DFT results

orthorhombic VTiGe2Si2 in F222 was studied in GGA-PBEsol, where its cell volume V equals 336.3 Å³ and its number of formula units Z equals 4.